Within r2SCAN+rVV10, TiGeSe6 in C2/m, no. 12 is found to have an electron band mass of 0.23 m0. AuRhS2 in P2/c, no. 13 was studied in HSE06, where its electron band mass equals 0.22 m0. Rb3Cr(O2)4 in I-42m, no. 121 was studied in r2SCAN, where its electron band mass equals 15.00 m0. Sc2TeSe2 in Immm, no. 71 was studied in r2SCAN, without spin-orbit coupling, over all directions, where its electron band mass equals 0.48 m0. Eu2Si2O7 in Pnma was studied in r2SCAN, where its electron band mass equals 18.00 m0. AgAuSe4 in P2/c, no. 13 was studied in r2SCAN, where its electron band mass equals 0.32 m0. BaCrTeO6 in C2, no. 5 was studied in r2SCAN, where its electron band mass equals 20.00 m0. Within PBEsol, CsRbAgP in P21/m, no. 11 (remark: doubtful) is found to have an electron band mass of 0.39 m0. Within r2SCAN, AgV2O6 in P-1, no. 2 is found to have an electron band mass of 2.10 m0. Rb2PbNb2O7 in Imm2, no. 44 was studied in r2SCAN, where its electron band mass equals 1.50 m0. NaSm2IrO6 in P21/c was studied in r2SCAN, where its electron band mass equals 3.80 m0. Ba2Ga2Al2Se7S in Cm, no. 8 was studied in PBEsol, where its electron band mass equals 0.32 m0. BaLaON in Pmc21, no. 26 was studied in r2SCAN, where its electron band mass equals 0.50 m0. In2TeS2 in I41md, no. 109 was studied in r2SCAN+rVV10, where its electron band mass equals 0.25 m0. Within r2SCAN+U+rVV10, RbYVBr6 in P-31c, no. 163 is found to have an electron band mass of 10.00 m0. Rb3CuO3 in P-1 was studied in r2SCAN, where its electron band mass equals 15.00 m0.